First-principles data

Q: What does PET-OMat-S (machine-learned potential) give for Cu1 Mo4 Pt3 (Cmm2, orthorhombic)?
A: The minimum optical phonon frequency ω_min at the Γ point (imaginary modes negative) is 91.08 1/cm.